Task: estimate the RPBE result for the (001) surface of ScMn31Si8B12 in Pm.
Answer: RPBE-calculated nitrogen adsorption energy ΔE_N* -1.49 eV

Q: What does RPBE give for a (01$\bar{1}$5)-oriented S$_{2}$Tm$_{3}$ surface in R$\bar{3}$m?
A: The RPBE-calculated nitrogen adsorption energy ΔE_N* is -2.75 eV.